Cs₅F₁₁Fe₂K₂ [I4mm]
functional: r²SCAN+U
unit-cell volume (40 atoms): 820.8 Å³

Fe₃Mn₂NiPt₆ [C2/m]
functional: DFT-r2SCAN
remark: not the ground state
unit-cell volume: 341.0 Å³
number of atoms in the cell: 24

Ba₂Sn₁₇ [Fd-3m]
functional: DFT-r2SCAN
unit-cell volume: 5911 Å³
number of atoms in the cell: 152

AgTi₃ [Pm-3n]
functional: DFT-PBEsol
unit-cell volume: 129.7 Å³
number of atoms in the cell: 8

ordered Rb₀.₅K₀.₅GaH [Cm]
functional: DFT-r2SCAN
unit-cell volume (12 atoms): 276.1 Å³

O₆PbRuSc₂ [R3]
functional: DFT-r2SCAN
unit-cell volume (hexagonal axes, Z = 3): 380.3 Å³

CuFe₄Rh₅ [P4/mmm]
functional: DFT-PBEsol
unit-cell volume: 129.5 Å³
number of atoms in the cell: 10
volume per atom: 12.95 Å³

I₄Li₂Sr [C2/m]
functional: DFT-HSE06
unit-cell volume (14 atoms): 561.3 Å³

Mg₅O₆Ti [P-3m1]
functional: DFT-r2SCAN
unit-cell volume (12 atoms): 112.8 Å³

hcp Pt
functional: DFT-PBE
unit-cell volume (2 atoms): 31.60 Å³

ScMgAl2 [P4/mmm]
functional: DFT-r2SCAN
unit-cell volume: 74.44 Å³
number of atoms in the cell: 4

V2O5 [Cmcm]
functional: r²SCAN+rVV10
unit-cell volume: 360.4 Å³
number of atoms in the cell: 28
volume per atom: 12.87 Å³